Simulation summary

- CoCr2Se4 in C2/m, monoclinic: r2SCAN density 5.98 g/cm³, energy above competing phases 35 meV/atom, cohesive energy 3.79 eV/atom
- TlSe-type InGaSe2 in I4/mcm, tetragonal: r²SCAN+rVV10 density 5.62 g/cm³
- amorphous Ge18Si12Te70: r²SCAN+rVV10 (remark: a learned potential made the glass) density 5.02 g/cm³
- CoWN2 in P63/mmc, hexagonal: r2SCAN density 11.65 g/cm³, cohesive energy 5.92 eV/atom, states at Fermi level 0.015 per eV per atom
- CsRbLiCdF6 in F-43m: PBEsol density 4.843 g/cm³, mean distance to the nearest neighbour 2.291 Å, lattice constant a 8.525 Å, mean distance from Rb to its 12 nearest neighbours 3.014 Å, mean distance from Cs to its 12 nearest neighbours 3.014 Å
- Cs2LiCoI6 in P-3m1, trigonal: r2SCAN density 4.632 g/cm³, mean distance to the nearest neighbour 2.960 Å, lattice constant a 8.069 Å, lattice constant c 6.950 Å, mean distance from the Co site to its 6 nearest neighbours 2.661 Å
- glassy LaHfOxNy (La:Hf = 62:38, O:N = 65:35): r²SCAN+rVV10 (remark: a learned potential made the glass) density 7.25 g/cm³
- Gd3CuO6 in R-3, rhombohedral: r²SCAN+U density 7.52 g/cm³, energy above competing phases 106 meV/atom
- lithium fluoride (LiF): r2SCAN density 2.71 g/cm³, cohesive energy 4.40 eV/atom; vs experimental value: density 2.64 g/cm³ (single crystal, 295.4 K), cohesive energy 4.45 eV per atom (from formation heats)
- LaYCd6 in P4/mmm, tetragonal, SL with (m, n) = (1, 1): PBEsol density 8.154 g/cm³, mean distance to the nearest neighbour 3.080 Å, lattice constant a 5.044 Å, lattice constant c 7.223 Å, mean distance from Y to its 8 nearest neighbours 3.057 Å, mean distance from La to its 8 nearest neighbours 3.147 Å
- melt-quenched amorphous Zr0.67Nb0.11B0.22: r2SCAN (remark: a learned potential made the glass) density 6.486 g/cm³, formation energy -0.104 eV/atom
- Fe12SiB5 in I422, tetragonal: r2SCAN density 7.27 g/cm³, energy above competing phases 38 meV/atom, cohesive energy 5.30 eV/atom, states at Fermi level 0.52 per eV per atom
- AgBiF4 in I41/amd, tetragonal: r2SCAN density 7.18 g/cm³, energy above competing phases 16 meV/atom, cohesive energy 3.54 eV/atom
- Li4SrAl in P6/mmm, hexagonal: r2SCAN density 1.65 g/cm³, energy above competing phases 40 meV/atom, cohesive energy 2.00 eV/atom, states at Fermi level 0.55 per eV per atom
- Na2NiSc2O5 in R3m, rhombohedral: r2SCAN density 4.08 g/cm³, energy above competing phases 48 meV/atom, cohesive energy 5.58 eV/atom
- strontium pyroniobate (Sr2Nb2O7) in Fd-3m, cubic: PBEsol density 5.26 g/cm³, energy above competing phases 71 meV/atom; vs experimental value: Sr2Nb2O7 (Cmc21): density 5.206 g/cm³ (from XRD lattice parameters)
- TiWN2 in P4/mmm, tetragonal: r2SCAN density 11.01 g/cm³, cohesive energy 6.45 eV/atom, states at Fermi level 0.50 per eV per atom
- YbScAlSi2 in P42/mnm, tetragonal: r2SCAN density 5.39 g/cm³, energy above competing phases 1 meV/atom, cohesive energy 4.49 eV/atom, states at Fermi level 0.45 per eV per atom
- Mn2PdGa in I4/mmm, tetragonal: r2SCAN density 8.33 g/cm³, energy above competing phases 61 meV/atom, cohesive energy 3.69 eV/atom, states at Fermi level 0.43 per eV per atom
- C9H8BrNS in P-1, triclinic: rVV10 density 1.772 g/cm³, mean distance to the nearest neighbour 1.221 Å, lattice constant a 7.395 Å, lattice constant b 7.917 Å, lattice constant c 9.437 Å, mean distance from the S site to its first shell of neighbours 1.671 Å
- ZrGaSi2 in Cmcm, orthorhombic: r2SCAN density 5.15 g/cm³, energy above competing phases 34 meV/atom, cohesive energy 4.93 eV/atom, states at Fermi level 0.20 per eV per atom
- Mo3Pt2N in P4132: r2SCAN density 14.29 g/cm³, energy above competing phases 3 meV/atom, cohesive energy 5.92 eV/atom, states at Fermi level 0.22 per eV per atom
- glassy In0.54Sn0.46O1.73: r²SCAN+rVV10 (remark: a learned potential made the glass) density 6.73 g/cm³
- ThRh2Ge2 in I4/mmm: r2SCAN density 10.69 g/cm³, energy above competing phases 23 meV/atom, cohesive energy 5.84 eV/atom, states at Fermi level 0.64 per eV per atom